First-principles data

| Crystal | Space group | Case | Theory | Remark | Result |
|---|---|---|---|---|---|
| monoclinic Hf$_{2}$CoNiPt$_{2}$Si$_{4}$ | No. 8 | - | PBEsol | - | E$_{form}$ -0.81 eV per atom |
| zinc-blende CoO | F-43m | - | r2SCAN | - | DOS effective mass of electrons m$_{de}$ 0.43 m_0; lightest principal electron mass 0.44 m_0; maximum directional electron effective mass 0.44 m_0; vertical energy gap from the conduction band edge to the next band up 0.64 eV; density of states effective mass of holes m$_{dh}$ 8.38 m_0; minimum eigenvalue of the hole effective-mass tensor 3.32 m_0 |
| UIrO6 | R-3 | - | r2SCAN | - | shear modulus 36 GPa; modulus of elasticity 78 GPa |
| monoclinic Ca$_{2}$MgC$_{3}$N$_{6}$ | No. 12 | - | LDA | - | conduction-band effective mass 0.62 m_0 |
| monoclinic BeCd$_{2}$HgTe$_{4}$ | No. 6 | +1.5% equibiaxial strain in (010), other strain components zero | PBE0@PBE | - | calculated minimum direct band gap 1.808 eV |
| cubic Sr$_{4}$SO$_{3}$ | No. 221 | - | LDA | doubtful: the cell and its end members may not have kept one structure | ΔE$_{mix}$ vs. Fm-3m SrO and Fm-3m SrS 244.3 meV per atom |
| LiAu2Al | Fm-3m | - | PBEsol | - | K$_{0}$ 115 GPa |
| rock-salt manganese mononitride | No. 225 | - | r2SCAN | - | net magnetization 0.00 μ_B/atom |